DFT results

Q: What does r2SCAN+U+rVV10 give for the (110) surface of Br₆Rb₂W [No. 12] (terminated by RbBr₃ over W)?
A: The surface energy σ is 0.16 J/m^2.

Task: estimate the HISS result for the (100) surface of BaPd₂SbSn [No. 129] (9.3 Å thick) (remark: doubtful: it includes the strain energy of another functional's geometry).
Answer: surface energy σ 0.78 J/m^2